First-principles data

According to r2SCAN with HSE06 band edges, F(i) in Ba4La3F17 [P1] has a transition level above valence band (0/-1) of 1.06 eV and a transition level below conduction band (0/-1) of 7.21 eV.

At the HSE level, N(Te) in barium tritelluride [P-42_1m] (Wyckoff position 4e at (0.2, 0.7, 0.5)) shows a transition level above valence band (+1/0) of 0.18 eV, a transition level below conduction band (+1/0) of 1.31 eV, a transition level above valence band (0/-1) of 0.61 eV and a transition level below conduction band (0/-1) of 0.88 eV.